DFT results

[HSE06+D3] Sn2Sb2Se5 in No. 164: theoretical least direct gap = 0.27 eV, density = 6.27 g/cm³, energy above competing phases = 35 meV/atom